* Th2LaSbTe2 [P-3m1]: r²SCAN+rVV10 conventional cell volume (6 atoms) 193.9 Å³